Calculations on Ba2Si3Zn2 (Cmcm, orthorhombic) with DFT (r2SCAN) yield a states at the Fermi level per eV per atom of its element (Ba 5d) of 0.57, a states at the Fermi level per eV per atom of its element (Zn 3d) of 0.008 and a states at the Fermi level per eV per atom of its element (Si 3p) of 0.36.
With DFT (r2SCAN), we obtain for Al2Ni6Y3 (Im-3m, cubic) a states at the Fermi level per eV per atom of its element (Y 4d) of 0.64, a states at the Fermi level per eV per atom of its element (Ni 3d) of 0.35 and a states at the Fermi level per eV per atom of its element (Al 3p) of 0.55.
With DFT (r2SCAN), we obtain for Mg4Pt2Y (P4_2/mnm, tetragonal) a states at the Fermi level per eV per atom of its element (Y 4d) of 1.29 and a states at the Fermi level per eV per atom of its element (Pt 5d) of 0.16.
Calculations on LaMn3O12Ti4 (Im-3, cubic) with r²SCAN+U yield a states at the Fermi level per eV per atom of its element (La 5d) of 0.016, a states at the Fermi level per eV per atom of its element (La 4f) of 0.045, a states at the Fermi level per eV per atom of its element (Mn 3d) of 0.005, a states at the Fermi level per eV per atom of its element (Ti 3d) of 0.62 and a states at the Fermi level per eV per atom of its element (O 2p) of 0.025.
Calculations on Co2NiPd6 (C2/m, monoclinic) with DFT (r2SCAN) yield a states at the Fermi level per eV per atom of its element (Co 3d) of 0.96, a states at the Fermi level per eV per atom of its element (Ni 3d) of 0.96 and a states at the Fermi level per eV per atom of its element (Pd 4d) of 0.50.
Calculations on AsLa8Sb5 (I-4, tetragonal) with r²SCAN+rVV10 yield a states at the Fermi level per eV per atom of its element (La 5d) of 1.54, a states at the Fermi level per eV per atom of its element (La 4f) of 0.15, a states at the Fermi level per eV per atom of its element (Sb 5s) of 0.010, a states at the Fermi level per eV per atom of its element (Sb 5p) of 0.18, a states at the Fermi level per eV per atom of its element (As 4s) of 0.010 and a states at the Fermi level per eV per atom of its element (As 4p) of 0.15.
Calculations on InMgRh4Sc2 (P4/mmm, tetragonal) with DFT (r2SCAN) yield a states at the Fermi level per eV per atom of its element (Sc 3d) of 0.30, a states at the Fermi level per eV per atom of its element (Rh 4d) of 0.22, a states at the Fermi level per eV per atom of its element (In 5s) of 0.040 and a states at the Fermi level per eV per atom of its element (In 5p) of 0.33.
With DFT (r2SCAN), we obtain for Mg5NbRh6 (Cmmm) a states at the Fermi level per eV per atom of its element (Nb 4d) of 0.54 and a states at the Fermi level per eV per atom of its element (Rh 4d) of 0.42.